Computed values

With r2SCAN shifted to the HSE06 gap, we obtain for monoclinic Rb3Ca2PuO6 (C2/m) an onset of direct absorption at 1 per μm of 4.67 eV, a computed onset above band gap of 1.52 eV, an onset of direct absorption at 10 per μm of 5.27 eV, a direct absorption at 589 nm of 0.00 per μm and an efficiency of an ideal solar cell 0.5 μm thick by direct absorption of 0.3 %.
With r2SCAN+U, we obtain for monoclinic Sr2FeAs2O6 (C2/m) a mean spins with what they induce (Fe) of 4 μB.
Calculations on Ba2SrCaSe4 (P2/m) (at 600 K) with r2SCAN+rVV10 yield a lattice thermal conductivity within one 100 nm grain (a) of 1.6 W/(m K), a lattice thermal conductivity within one 100 nm grain (b) of 1.8 W/(m K) and a lattice thermal conductivity within one 100 nm grain (c) of 1.6 W/(m K).
With r2SCAN shifted to the HSE06 gap, we obtain for tetragonal NdTbCu2O2Se2 (P4mm) a refractive index at long wavelengths of 2.59, an electronic permittivity of 6.70, a refractive index at 589 nm of 2.77, a birefringence at long wavelengths of 0.097, a birefringence at 589 nm of 0.150 and an onset of direct absorption at 1 per μm of 2.48 eV.
With r²SCAN, we obtain for tetragonal UFe2P2 (I4/mmm) a formation energy of -0.7 eV per atom.
With GGA-PBEsol, we obtain for tetragonal CaLaCo4As4 (P4/mmm) a formation energy of -0.7 eV per atom.
Calculations on tetragonal YHfPt (P4/nmm) with r²SCAN yield a wavelength (dip in reflectance) of 390 nm and a reflectance (dip in reflectance) of 30 %.
With r²SCAN, we obtain for the aluminum-hydrogen pair (Al_Ge–H_i) in alpha-quartz GeO2 (remark: the host may rearrange around Al_Ge–H_i(-2); at or just beyond a band edge in HSE06) a transition level above valence band (0/-2) of 4.63 eV.
With r²SCAN, we obtain for orthorhombic Ti6SiN4 (Cmcm) an elastic constant (C44) of 132 GPa, an elastic constant (C55) of 161 GPa and an elastic constant (C66) of 180 GPa.
Calculations on cubic SrCu (Pm-3m) with MS-B86bl yield a formation energy of 0.1 eV per atom.
With r²SCAN, we obtain for epsilon-Fe2N-type W2C (at a temperature of 600 K) (remark: metallic, and in good metals electrons carry most of the heat; by r2SCAN, their part is 16 W/(m K) at 300 K; the lattice part leaves out scattering by electrons, so may be too high) a lattice thermal conductivity of 6.2 W/(m K), an isotopically pure lattice thermal conductivity of 6.4 W/(m K), a lattice thermal conductivity in 100 nm grains of 4.7 W/(m K), a lattice thermal diffusivity of 2.0 mm²/s, an isochoric heat capacity of 3.09 MJ/(m³ K) and a heat capacity weighted anharmonic linewidth percent of frequency of 0.81.
Calculations on orthorhombic FeBeB (Cmcm) with r²SCAN yield a volume of 8 Å³ per atom.
With HSE06 + SOC, we obtain for 2H-CuInO2 (P63/mmc) a undoped Seebeck coefficient with scattering by density of states (900 K) of -912 μV/K.
With GGA-PBEsol, we obtain for SrIn2Bi (Pmmn) (remark: without LO-TO splitting) a highest zone-center phonon of 140 cm⁻¹.
Calculations on oxygen-site fluorine (F_O) in monoclinic Li3Zn2SbO6 (C2/m) (crystallographic site 4i, (x, y, z) = (0.26, 0, 0.73)) with r2SCAN with HSE06 band edges yield a unpaired electrons (charge +1) of 0.00, a unpaired electrons (charge 0) of 1 and a unpaired electrons (charge -1) of 0.00.
Calculations on triclinic Bi3NiO6 (P-1) with r2SCAN+U+rVV10 (remark: the magnetic order is undecided) yield a magnetic moment of 0.1 μB per atom.
With PBE0, we obtain for the boron-vacancy pair (B_Mg–V_O) in cubic MgO (Fm-3m) (remark: B_Mg–v_O can rearrange into a lower defect) a binding energy (positive if they attract) (B_Mg(+1) + v_O(+2) → B_Mg–v_O(+3)) of 0.48 eV, a binding energy (positive if they attract) (B_Mg(+1) + v_O(+1) → B_Mg–v_O(+2)) of 0.30 eV, a binding energy (positive if they attract) (B_Mg(+1) + v_O(0) → B_Mg–v_O(+1)) of 0.21 eV, a binding energy (positive if they attract) (B_Mg(0) + v_O(0) → B_Mg–v_O(0)) of 0.58 eV and a binding energy (positive if they attract) (B_Mg(-1) + v_O(0) → B_Mg–v_O(-1)) of 1.04 eV.
With r²SCAN, we obtain for cubic YbPo (Fm-3m) a density of 9.40 g/cm³, an energy above competing phases of -334 meV/atom and a cohesive energy of 3.60 eV/atom.
With r²SCAN, we obtain for orthorhombic W2MoAl (Ama2) a formation energy of -0.1 eV per atom.
Calculations on monoclinic ZnBe2Se3 (Cc) with r²SCAN yield a volume of 19 Å³ per atom.
Calculations on trigonal Sc2Ru3Sn (P-3m1) with r²SCAN yield a shear modulus of 78.6 GPa, a Young's modulus of 205 GPa, a Poisson ratio of 0.30, a density of 8.73 g/cm³, a hydrostatic bulk modulus of 172 GPa and a universal anisotropy index of 0.03.
Calculations on tetragonal Hf2VPb (P4/mmm) with GGA-PBEsol yield a lowest optical phonon at the zone centre (negative if imaginary) of 91.04 cm⁻¹, a reflectance at 589 nm of 48.76 %, a refractive index at 193 nm of 1.114 and an extinction coefficient at 193 nm of 2.307.
Calculations on ZnSe(001) contacted by Cu with r2SCAN with HSE06 band edges (remark: this method failed a lab check: a barrier's change between two contacts on one III–V crystal; this method failed a lab check: a barrier's change between two nitrides or other such compounds on Si or Ge) yield an electron barrier of 0.94 eV and a hole barrier of 1.35 eV. As measured, Cu on ZnSe has a Schottky barrier for electrons of 1.1 eV.
Calculations on rhombohedral Ca2LaBiO6 (R-3) with GGA-PBEsol yield a static dielectric constant of 16.